PET-OMAD-S (machine-learned potential) run on tetragonal BAlN₂ (P4̄m2, #115) finished: entropy at 298.15 K = 30.868 J/(mol K)
GGA-PBEsol run on AlB2-type titanium diboride (TiB2) finished: entropy at 298.15 K = 27.117 J/(mol K) [measured: standard entropy = 28.5 J/(mol K) (hexagonal, 298 K)]
GGA-PBEsol run on tetragonal AgAl₃ (P4/mmm, #123) finished: entropy at 298.15 K = 126.96 J/(mol K)
PET-OMAD-S (machine-learned potential) run on α-Ta2C (P-3m1) finished: entropy at 298.15 K = 74.40 J/(mol K) [measured: standard entropy = 83.7 J/(mol K) (hexagonal, 298 K)]
GGA-PBEsol run on alpha-aluminum trihydride (AlH3), P = 3 GPa finished: entropy at 298.15 K = 29.772 J/(mol K) [measured: AlH3 (R-3c) at ambient pressure: standard entropy = 30 J/(mol K) (single crystal, 298 K)]
GGA-PBEsol run on hexagonal cadmium(II) telluride (CdTe) finished: entropy at 298.15 K = 95.46 J/(mol K) [measured: CdTe (F-43m): standard entropy = 100.4 J/(mol K) (298 K)]
PET-OMAD-S (machine-learned potential) run on matlockite-type BaFCl (P4/nmm, #129), P = 3 GPa finished: entropy at 298.15 K = 101.67 J/(mol K)
GGA-PBEsol run on zircon-type scandium(III) phosphate (ScPO4) finished: entropy at 298.15 K = 83.76 J/(mol K)
GGA-PBEsol run on rhombohedral NaScSe₂ (R3̄m, #166) finished: entropy at 298.15 K = 138.84 J/(mol K)
PET-OMAD-S (machine-learned potential) run on 2H-LiNbS₂ finished: entropy at 298.15 K = 87.88 J/(mol K)
PET-OMAD-S (machine-learned potential) run on tetragonal NbRh (P4/mmm, #123) finished: entropy at 298.15 K = 69.54 J/(mol K)
PET-OMAD-S (machine-learned potential) run on rhombohedral ScInN₂ (R3̄m, #166) finished: entropy at 298.15 K = 80.24 J/(mol K)
PET-OMAD-S (machine-learned potential) run on rhombohedral KYO₂ (R3̄m, #166) finished: entropy at 298.15 K = 97.04 J/(mol K)
PET-OMAD-S (machine-learned potential) run on rhombohedral KTlO₂ (R3̄m, #166) finished: entropy at 298.15 K = 115.92 J/(mol K)
GGA-PBEsol run on trigonal Ga₂AlSb₃ (P3m1, #156) finished: entropy at 298.15 K = 222.06 J/(mol K)
GGA-PBEsol run on rhombohedral AlBNAs (R3m, #160) finished: entropy at 298.15 K = 55.76 J/(mol K)
GGA-PBEsol run on AlB2-type tantalum diboride (TaB2) finished: entropy at 298.15 K = 47.73 J/(mol K) [measured: standard entropy = 44.4 J/(mol K) (298 K)]
PET-OMAD-S (machine-learned potential) run on C40 CrSi2 (P6222) finished: entropy at 298.15 K = 53.73 J/(mol K) [measured: standard entropy = 58.6 J/(mol K) (298 K)]
PET-OMAD-S (machine-learned potential) run on alpha-germanium(II) telluride (GeTe) (R3m, #160) finished: entropy at 298.15 K = 88.00 J/(mol K) [measured: standard entropy = 21.5 cal/(mol K) (298 K)]
PET-OMAD-S (machine-learned potential) run on elemental ruthenium (Ru), P = 9 GPa finished: entropy at 298.15 K = 25.65 J/(mol K) [measured: Ru (hcp, P63/mmc) at ambient pressure: standard entropy = 28.53 J/(mol K) (298 K)]
GGA-PBEsol run on hexagonal nickel monoaluminide (NiAl) (P6̄m2, #187) finished: entropy at 298.15 K = 50.80 J/(mol K) [measured: NiAl (cubic, Pm-3m): standard entropy = 54.1 J/(mol K) (298 K)]
GGA-PBEsol run on rhombohedral aluminium trichloride (AlCl3) (R3̄c, #167) finished: entropy at 298.15 K = 111.32 J/(mol K) [measured: AlCl3 (C2/m): standard entropy = 110.67 J/(mol K) (298 K)]
GGA-PBEsol run on α-calcium metal (Ca), P = 1.5 GPa finished: entropy at 298.15 K = 40.42 J/(mol K) [measured: Ca (α, Fm-3m) at ambient pressure: standard entropy = 9.9 cal/(mol K) (298 K)]
PET-OMAD-S (machine-learned potential) run on trigonal Pb₂SnS₂Se (P3̄m1, #164) finished: entropy at 298.15 K = 283.86 J/(mol K)